{"formula": "Sr2Re6S11", "sg": "R-3c", "xc": "r2SCAN", "upper limit of the phonon spectrum [cm^-1]": 445, "phonon band center [cm^-1]": 234, "equivalent Debye temperature for the first phonon frequency moment [K]": 449, "largest phonon DOS gap [cm^-1]": 46, "zero-point vibrational energy [meV/atom]": 43.5, "c_v at 298 K [kJ/(kg K)]": 0.255}